DFT results

[spin-polarised G₀W₀@HSE06] tetragonal CuCd₃O₄ in P4̄m2, start: HSE06: energy of the lowest unoccupied d state relative to the CBM (G0W0 on HSE06) = 2.58 eV